DFT results

According to RPBE, Pt$_3$In on Ir/Re(0001) at 250 °C and +2% strain has a min. ΔE$_{ex}$ with the 2nd layer of 1.12 eV and an energy of CO adsorption of -1.23 eV.